{"compound": "ScInO3", "space_group": "C2/m", "method": "GGA-PBE", "volume of the unit cell [Å³]": 260.0, "number of formula units Z": 4}
{"compound": "Ag2CoNi", "space_group": "P-6m2", "method": "EAM (force field)", "volume of the unit cell [Å³]": 115.2, "number of formula units Z": 2}
{"compound": "RbPt2Se3", "space_group": "R-3m", "method": "r²SCAN", "volume of the unit cell (hexagonal axes, 36 atoms) [Å³]": 977.2}
{"compound": "CoMnV2", "space_group": "P4/mmm", "method": "GGA-PBEsol", "volume of the unit cell [Å³]": 45.96, "number of atoms in the cell": 4, "volume per atom [Å³]": 11.49}
{"compound": "Co2O5Sr2", "space_group": "P4/mmm", "method": "r²SCAN", "volume of the unit cell (9 atoms) [Å³]": 112.6}
{"compound": "2H-NbSe2", "method": "r2SCAN+rVV10", "volume of the unit cell (Z = 2) [Å³]": 134.1}
{"compound": "CsKC14Bi6", "space_group": "P6", "method": "r2SCAN+rVV10", "volume of the unit cell [Å³]": 475.6, "number of formula units Z": 1, "volume per atom [Å³]": 21.62}
{"compound": "MoO7Zr2", "space_group": "P-1", "method": "r2SCAN+rVV10", "volume of the unit cell [Å³]": 970.4, "number of formula units Z": 8}
{"compound": "Ga3Nb5", "space_group": "I4/mcm", "method": "vdW-DF2", "volume of the unit cell (Z = 4) [Å³]": 579.2}
{"compound": "Ta2VS6", "space_group": "P-31m", "method": "rev-vdW-DF2", "volume of the unit cell (Z = 1) [Å³]": 168.0}
{"compound": "CrGaMnO4", "space_group": "Imma", "method": "PBE+U", "volume of the unit cell (28 atoms) [Å³]": 320.0, "volume per atom [Å³]": 11.43}
{"compound": "Ag2AuSbTe4", "space_group": "I-42m", "method": "MACE-MPA-0 (machine-learned potential)", "volume of the unit cell (16 atoms) [Å³]": 543.2}
{"compound": "Ag2Al7SrY2", "space_group": "R-3m", "method": "r²SCAN", "volume of the unit cell (hexagonal axes, 36 atoms) [Å³]": 723.2, "volume per atom [Å³]": 20.09}
{"compound": "LaO2Rb", "space_group": "R-3m", "method": "PET-OMAD-S (machine-learned potential)", "volume of the unit cell (hexagonal axes) [Å³]": 230.5, "number of atoms in the cell": 12}
{"compound": "Sc4Si", "space_group": "P-1", "method": "r²SCAN", "volume of the unit cell (Z = 14) [Å³]": 1550}
{"compound": "Au2InY2", "space_group": "P4/mbm", "method": "r²SCAN", "volume of the unit cell (Z = 2) [Å³]": 234.0}
{"compound": "CaCu5-type YCu5", "space_group": "P6/mmm", "method": "SevenNet-0 (machine-learned potential)", "volume of the unit cell [Å³]": 89.68, "number of formula units Z": 1}
{"compound": "AlBa24O36Sr11", "space_group": "Pm", "method": "r2SCAN0", "volume of the unit cell [Å³]": 1416, "number of formula units Z": 1}
{"compound": "AlAs2In2Sb", "space_group": "P-3m1", "method": "MACE-MPA-0 (machine-learned potential)", "volume of the unit cell (6 atoms) [Å³]": 141.0, "volume per atom [Å³]": 23.50}
{"compound": "SrNiSi", "space_group": "P4/nmm", "method": "MACE-MPA-0 (machine-learned potential)", "volume of the unit cell [Å³]": 137.0, "number of atoms in the cell": 6}
{"compound": "Be2MgN2", "space_group": "I4/mcm", "method": "r2SCAN+rVV10", "volume of the unit cell (Z = 4) [Å³]": 177.4}
{"compound": "Au2SbSn", "space_group": "P4/mmm", "method": "HSE", "volume of the unit cell [Å³]": 92.22, "number of formula units Z": 1}
{"compound": "C6Hf5Nb4", "space_group": "P1", "method": "PET-OMAD-S (machine-learned potential)", "volume of the unit cell (15 atoms) [Å³]": 205.3}
{"compound": "O2P3Se3", "space_group": "I4/mmm", "method": "r2SCAN+D3(BJ)", "volume of the unit cell [Å³]": 512.1, "number of atoms in the cell": 32, "volume per atom [Å³]": 16.00}
{"compound": "NbTa8", "space_group": "I4/mmm", "method": "r²SCAN", "volume of the unit cell [Å³]": 325.5, "number of formula units Z": 2}
{"compound": "SSbSc2", "space_group": "Pmmn", "method": "GGA-PBEsol", "volume of the unit cell (Z = 2) [Å³]": 168.2, "volume per atom [Å³]": 21.03}
{"compound": "Co2Ga3MgNi2", "space_group": "P4/nmm", "method": "r²SCAN", "volume of the unit cell [Å³]": 194.4, "number of atoms in the cell": 16, "volume per atom [Å³]": 12.15}
{"compound": "CsFeTiO4", "space_group": "Pmma", "method": "r²SCAN", "volume of the unit cell [Å³]": 300.0, "number of formula units Z": 2}
{"compound": "Nb2SSe2Te", "space_group": "P3m1", "method": "optB88-vdW", "volume of the unit cell [Å³]": 141.3, "number of atoms in the cell": 6}
{"compound": "CsGeH3", "space_group": "R3m", "method": "r²SCAN", "volume of the unit cell (hexagonal axes) [Å³]": 301.1, "number of formula units Z": 3}
{"compound": "Al2CoIr", "space_group": "P4/mmm", "method": "SevenNet-0 (machine-learned potential)", "volume of the unit cell (8 atoms) [Å³]": 101.1}
{"compound": "Au7Co", "space_group": "Fm-3m", "method": "GGA-PBEsol", "remark": "not the ground state", "volume of the unit cell (Z = 4) [Å³]": 525.0, "volume per atom [Å³]": 16.41}